Simulation summary

ordered Mg₀.₇₅Hg₀.₂₅O [Pmn2₁] by DFT-r2SCAN => constant-volume heat capacity at 50 K 6.6 J/(mol K), constant-volume heat capacity at 100 K 14.6 J/(mol K), constant-volume heat capacity at 200 K 29.8 J/(mol K), constant-volume heat capacity at 298 K 38.2 J/(mol K), constant-volume heat capacity at 600 K 46.4 J/(mol K), constant-volume heat capacity at 1000 K 48.6 J/(mol K)
Cu2InO4 [I41/a] by DFT-r2SCAN => constant-volume heat capacity at 50 K 18.2 J/(mol K), constant-volume heat capacity at 100 K 53.2 J/(mol K), constant-volume heat capacity at 200 K 106.4 J/(mol K), constant-volume heat capacity at 298 K 134.4 J/(mol K), constant-volume heat capacity at 600 K 162.4 J/(mol K), constant-volume heat capacity at 1000 K 170.1 J/(mol K)
Ba₆RhZn₂ [P2₁/c] by DFT-r2SCAN => E_above_hull 52 meV per atom, atomization energy per atom 2.45 eV per atom, D(E_F) 0.80 per eV per atom, γ_band 17.01 mJ/(mol K²), D_calc 4.34 g/cm³
Ca₂NiPd₃Sb₄ [P-4m2] by DFT-r2SCAN => E_above_hull 72 meV per atom, atomization energy per atom 3.80 eV per atom, D(E_F) 0.46 per eV per atom, γ_band 10.8 mJ/(mol K²), D_calc 7.12 g/cm³, spin-orbit-corrected formation energy per atom -0.668 eV per atom
HfTiCoIn [P4mm] by DFT-r2SCAN => E_above_hull 77 meV per atom, atomization energy per atom 4.81 eV per atom, D(E_F) 0.46 per eV per atom, γ_band 4.32 mJ/(mol K²), D_calc 9.51 g/cm³, spin-orbit-corrected formation energy per atom -0.268 eV per atom
CaIr₂O₆ [P-31m] by DFT-r2SCAN => constant-volume heat capacity at 50 K 25.2 J/(mol K), constant-volume heat capacity at 100 K 65.7 J/(mol K), constant-volume heat capacity at 200 K 130.5 J/(mol K), constant-volume heat capacity at 298 K 168.3 J/(mol K), constant-volume heat capacity at 600 K 207.0 J/(mol K), constant-volume heat capacity at 1000 K 217.8 J/(mol K)
LaNi4In6 [I-42m] by DFT-r2SCAN => E_above_hull 2 meV per atom, atomization energy per atom 3.71 eV per atom, D(E_F) 0.32 per eV per atom, γ_band 8.2 mJ/(mol K²), D_calc 8.20 g/cm³
amorphous SiO₂-La₂O₃ (molar ratio 96.9:3.1) by r2SCAN+rVV10 (remark: a learned potential made the glass; the cells have voids) => phonon contribution to the entropy at 300 K 1.77 k_B per atom, zero-point energy 102 meV per atom
LaAlTe₃ [C2/m] by r2SCAN+rVV10 => vibrational contribution to the entropy at 50 K 38.5 J/(mol K), vibrational contribution to the entropy at 100 K 92.0 J/(mol K), vibrational contribution to the entropy at 200 K 164.0 J/(mol K), vibrational contribution to the entropy at 298 K 210.5 J/(mol K), vibrational contribution to the entropy at 600 K 295.5 J/(mol K), vibrational contribution to the entropy at 1000 K 358.5 J/(mol K)
Mg₃Rh₂Pt [P4/mmm] by DFT-r2SCAN => E_above_hull 20 meV per atom, atomization energy per atom 4.24 eV per atom, D(E_F) 0.38 per eV per atom, γ_band 5.34 mJ/(mol K²), D_calc 8.79 g/cm³, spin-orbit-corrected formation energy per atom -0.612 eV per atom
Mg₆ZrBi [Amm2] by DFT-r2SCAN => E_above_hull 114 meV per atom, atomization energy per atom 2.33 eV per atom, D(E_F) 0.34 per eV per atom, γ_band 6.48 mJ/(mol K²), D_calc 4.03 g/cm³, spin-orbit-corrected formation energy per atom -0.041 eV per atom
CaCo₂Sn₂ [I4/mmm] by PBEsol+DMFT => Sommerfeld coefficient γ 9.050 mJ/(mol K²)
La₃NbO₇ [Pnma] by DFT-r2SCAN => vibrational contribution to the entropy at 50 K 24 J/(mol K), vibrational contribution to the entropy at 100 K 76 J/(mol K), vibrational contribution to the entropy at 200 K 179 J/(mol K), vibrational contribution to the entropy at 298 K 263 J/(mol K), vibrational contribution to the entropy at 600 K 434 J/(mol K), vibrational contribution to the entropy at 1000 K 570 J/(mol K)
Mo₃IrB₃ [Cmcm] by DFT-r2SCAN => E_above_hull 49 meV per atom, atomization energy per atom 6.52 eV per atom, D(E_F) 0.51 per eV per atom, γ_band 8.47 mJ/(mol K²), D_calc 11.03 g/cm³, spin-orbit-corrected formation energy per atom -0.434 eV per atom
YPtAl [Pnma] by DFT-r2SCAN => E_above_hull 0.0 meV per atom, atomization energy per atom 5.71 eV per atom, D(E_F) 0.47 per eV per atom, γ_band 3.33 mJ/(mol K²), D_calc 8.78 g/cm³, spin-orbit-corrected formation energy per atom -1.235 eV per atom
La₃Pd₄Ge₄ [Immm] by DFT-r2SCAN => constant-volume heat capacity at 50 K 126 J/(mol K), constant-volume heat capacity at 100 K 211 J/(mol K), constant-volume heat capacity at 200 K 255 J/(mol K), constant-volume heat capacity at 298 K 265 J/(mol K), constant-volume heat capacity at 600 K 272 J/(mol K), constant-volume heat capacity at 1000 K 274 J/(mol K)
Ba2CoAgC [P4/mmm], at 1.5 GPa by PBEsol+DMFT => Sommerfeld coefficient γ 17.560 mJ/(mol K²)
LiTa₁₁Si₂₄ [C2], element: Li by r2SCAN, harmonic, at constant volume => lattice specific heat at 298 K in the harmonic approximation (r2SCAN) 781 J/(mol K)
Ta₅Nb [P-3m1] by PBEsol+DMFT => Sommerfeld coefficient γ 19.062 mJ/(mol K²)
Ni₂CoSe₂ [Ibam] by DFT-r2SCAN => E_above_hull 128 meV per atom, atomization energy per atom 3.97 eV per atom, D(E_F) 0.36 per eV per atom, γ_band 4.25 mJ/(mol K²), D_calc 8.06 g/cm³
ordered Mg₀.₅Zn₀.₅Pt [Cmmm] by DFT-r2SCAN => E_above_hull 10 meV per atom, atomization energy per atom 4.41 eV per atom, D(E_F) 0.21 per eV per atom, γ_band 0.98 mJ/(mol K²), D_calc 13.54 g/cm³, spin-orbit-corrected formation energy per atom -0.734 eV per atom
Ti₄CuZn [P4/mmm] by PBEsol+DMFT => Sommerfeld coefficient γ 13.536 mJ/(mol K²)
Ag5Zn4Al [P4/mmm] by DFT-r2SCAN => E_above_hull 26 meV per atom, atomization energy per atom 2.41 eV per atom, D(E_F) 0.22 per eV per atom, γ_band 5.3 mJ/(mol K²), D_calc 8.81 g/cm³
Ba₂AuZn₄Ge₃ [P-4m2] by DFT-r2SCAN => E_above_hull 29 meV per atom, atomization energy per atom 2.96 eV per atom, D(E_F) 0.34 per eV per atom, γ_band 8.0 mJ/(mol K²), D_calc 7.24 g/cm³, spin-orbit-corrected formation energy per atom -0.455 eV per atom